Simulation summary

| compound | symmetry | method | remark | result |
|---|---|---|---|---|
| monoclinic TaNb2Se6H3 | Cm | LDA | - | conventional cell volume 379.3 Å³; number of formula units Z 2 |
| orthorhombic UPt | Cmcm | PBEsol | doubtful: a label or description may not fit the structure that was computed | conventional cell volume (Z = 4) 161.6 Å³ |
| hexagonal NbMoN2 | P63/mmc | PBEsol | - | conventional cell volume 81.63 Å³; number of formula units Z 2 |
| Ba3Ir2O9 | P-6m2 | HSE06 | - | conventional cell volume (28 atoms) 420.6 Å³ |
| monoclinic C8H6Te2 | P21/c | rVV10 | - | conventional cell volume 427.2 Å³; number of formula units Z 2 |
| wurtzite indium(III) phosphide | P63mc | r2SCAN | - | conventional cell volume 102.9 Å³; number of atoms in the cell 4 |
| orthorhombic B2PAs | Pmc21 | r2SCAN | - | conventional cell volume (8 atoms) 101.1 Å³ |
| rhombohedral AgFeC2O6 | R-3 | PBE | not the ground state | conventional cell volume (hexagonal axes) 338.4 Å³; number of atoms in the cell 30 |